DFT results

Formula, Symmetry, Case, Functional, Remark, E_surf [J/m2]
ReIr2, No. 139, (105) slab, GGA-PBE, -, 2.75
CuZrTe2, No. 156, "(0001) slab, alt. termination", r2SCAN+rVV10, perhaps lowered by a distortion, 0.22
Ni2GeSi, P21, "(100) surface, 4.6 Å film", GGA-PBE, doubtful: it includes the strain energy of another functional's geometry, 0.56
CsLuS2, R-3m, "(11-20) surface, 4.0 Å film", PET-OMAD-S (machine-learned potential), -, 0.29
Mo2CBi2, P63/mmc, (0001) surface, r²SCAN, -, 0.05
Sn4P3S, No. 221, (210) slab, r²SCAN, -, 0.45
LiSc2Ga2, P4/mbm, "(100) surface, 10.3 Å film", PET-MAD-S 1.6 (machine-learned potential), -, 1.45
D1a MoNi4, -, "(101) slab, spin-restricted", r²SCAN, -, 2.97